First-principles data

crystal; space group; method; result
orthorhombic Al2In3N5; Imm2; DFT (LDA); unit-cell volume (20 atoms) 257.7 Å³
cubic CaIn3; Pm-3m; WC; "unit cell volume 101.0 Å³; number of atoms in the cell 4"
orthorhombic YGaN2; Pmc2_1; DFT (LDA); "unit cell volume (Z = 2) 111.2 Å³; volume per atom 13.91 Å³"
orthorhombic Ru2PdPtO8; Immm; hybrid DFT (HSE06); "volume of the conventional unit cell 249.7 Å³; number of atoms in the cell 24"
monoclinic KCr3Ir2S8; C2/m; DFT (r2SCAN); "cell volume V 528.4 Å³; number of formula units Z 2"
monoclinic Pd3SnO5; P2/m; r2SCAN+rVV10; conventional cell volume (Z = 2) 222.1 Å³
Rh3Sn; I4/mmm; hybrid DFT (HSE06); "volume of the conventional unit cell 119.3 Å³; number of atoms in the cell 8; volume per atom 14.91 Å³"
2H-SnS2; -; SCAN; "cell volume V 71.88 Å³; number of atoms in the cell 3"
MgAu5Ag2; I4/mmm; DFT-PBEsol; "cell volume V (Z = 2) 268.9 Å³; volume per atom 16.80 Å³"
Zn4SSeTe2; P-42m; DFT (r2SCAN); unit cell volume (8 atoms) 197.6 Å³
tetragonal ZrMoN; P4/nmm; DFT (r2SCAN); "unit-cell volume 160.7 Å³; number of formula units Z 4"
monoclinic LaYO3; P2_1/m; DFT-PBEsol; "conventional cell volume 182.4 Å³; number of formula units Z 2; volume per atom 18.24 Å³"
SrRhCuP2; P4/nmm; DFT (r2SCAN); "volume of the conventional unit cell 180.6 Å³; number of atoms in the cell 10"
trigonal LiYTe2; P3m1; TM; conventional cell volume (4 atoms) 121.2 Å³
tetragonal Ga5P4Sb; I-4; DFT-PBEsol; volume of the unit cell (20 atoms) 430.7 Å³
hexagonal SiO2; P-62c; DFT (r2SCAN); unit cell volume (Z = 6) 337.7 Å³
rhombohedral RbHgCl3; R-3c; DFT (r2SCAN); conventional cell volume (hexagonal axes, Z = 6) 1137 Å³
orthorhombic Ga3As2N; Cmc2_1; PET-MAD-S 1.6 (machine-learned potential); "cell volume 435.6 Å³; number of formula units Z 4"
cubic LuNi4Cd; F-43m; DFT (r2SCAN); "cell volume V 330.1 Å³; number of formula units Z 4; volume per atom 13.75 Å³"
orthorhombic Ta3Nb5Pb; Imm2; hybrid DFT (HSE06); unit-cell volume (18 atoms) 335.7 Å³
tetragonal Ca2MoSeO8; I-4; PET-MAD-S 1.6 (machine-learned potential); "volume of the conventional unit cell 304.2 Å³; number of formula units Z 2"
tetragonal BaAlInPo4; P4_222; DFT (r2SCAN); volume of the unit cell (Z = 2) 557.6 Å³
monoclinic Cd2HgMgSSe3; Pm; DFT (r2SCAN); "cell volume 219.4 Å³; number of formula units Z 1"
orthorhombic Pd2GeSi; Pmn2_1; PET-OMat-S (machine-learned potential); "unit-cell volume 126.7 Å³; number of atoms in the cell 8"